When La₂ScGaO₆ (space group No. 14) is calculated with r²SCAN, the Ga a-axis RMS displacement at 298 K is 0.059 Å, the u_rms(Ga) along b at 298 K is 0.060 Å, the √⟨u_c²⟩ of Ga at 298 K is 0.059 Å, the O a-axis RMS displacement at 298 K is 0.080 Å, the u_rms(O) along b at 298 K is 0.084 Å and the √⟨u_c²⟩ of O at 298 K is 0.081 Å. We ran r²SCAN on β-PrZnPO and found that its √⟨u_c²⟩ of Pr at 298 K is 0.071 Å, its u_rms of Pr perpendicular to c at 298 K is 0.068 Å, its √⟨u_c²⟩ of Zn at 298 K is 0.098 Å, its u_rms of Zn perpendicular to c at 298 K is 0.092 Å, its √⟨u_c²⟩ of P at 298 K is 0.078 Å and its u_rms of P perpendicular to c at 298 K is 0.078 Å. We ran r²SCAN on La₄Cu₄O₄SeS₃ (space group No. 99) and found that its √⟨u_c²⟩ of La at 298 K is 0.079 Å, its u_rms of La perpendicular to c at 298 K is 0.072 Å, its √⟨u_c²⟩ of Cu at 298 K is 0.133 Å, its u_rms of Cu perpendicular to c at 298 K is 0.144 Å, its √⟨u_c²⟩ of O at 298 K is 0.095 Å and its u_rms of O perpendicular to c at 298 K is 0.077 Å. We ran r²SCAN on HfP₂ (space group No. 62) and found that its Hf a-axis RMS displacement at 298 K is 0.059 Å, its u_rms(Hf) along b at 298 K is 0.058 Å, its √⟨u_c²⟩ of Hf at 298 K is 0.057 Å, its P a-axis RMS displacement at 298 K is 0.070 Å, its u_rms(P) along b at 298 K is 0.069 Å and its √⟨u_c²⟩ of P at 298 K is 0.064 Å. We ran r²SCAN on δ-AlO(OH) (space group No. 31) and found that its Al a-axis RMS displacement at 298 K is 0.052 Å, its u_rms(Al) along b at 298 K is 0.058 Å, its √⟨u_c²⟩ of Al at 298 K is 0.056 Å, its O a-axis RMS displacement at 298 K is 0.060 Å, its u_rms(O) along b at 298 K is 0.060 Å and its √⟨u_c²⟩ of O at 298 K is 0.060 Å. We ran r²SCAN on BaNb₂O₃(PO₄)₂ (space group No. 167) and found that its √⟨u_c²⟩ of Ba at 298 K is 0.093 Å, its u_rms of Ba perpendicular to c at 298 K is 0.114 Å, its √⟨u_c²⟩ of Nb at 298 K is 0.077 Å, its u_rms of Nb perpendicular to c at 298 K is 0.071 Å, its √⟨u_c²⟩ of P at 298 K is 0.079 Å and its u_rms of P perpendicular to c at 298 K is 0.068 Å. When Tb₃GaO₆ (space group No. 36) is calculated with r²SCAN, the O a-axis RMS displacement at 298 K is 0.079 Å, the u_rms(O) along b at 298 K is 0.076 Å and the √⟨u_c²⟩ of O at 298 K is 0.074 Å. When Sr₃Al₂Ge₂ (space group No. 71) is calculated with r²SCAN, the Ge a-axis RMS displacement at 298 K is 0.084 Å, the u_rms(Ge) along b at 298 K is 0.114 Å and the √⟨u_c²⟩ of Ge at 298 K is 0.098 Å.